HfZr3N [Pm-3m]
functional: DFT-r2SCAN
n(Hf 5d) per atom summed over filled states: 2.9
normalized first moment of the occupied Hf 5d projected density of states about E_F: -1.11 eV
n(Zr 4d) per atom summed over filled states: 2.9
normalized first moment of the occupied Zr 4d projected density of states about E_F: -1.77 eV
n(N 2p) per atom summed over filled states: 4.1
normalized first moment of the occupied N 2p projected density of states about E_F: -4.44 eV

gamma-Y2Si2O7 [P2_1/c], Si vacancy
functional: r2SCAN with HSE06 band edges
free-to-bound emission linewidth at 300 K (electron capture in charge state -3): 0.79 eV